Formula	Space group	Functional	Result
LaPSe4	P2_1/m	rev-vdW-DF2	unit cell volume 340.4 Å³; number of atoms in the cell 12
ZrHfSSe2Te	P1	rVV10	unit cell volume (12 atoms) 324.2 Å³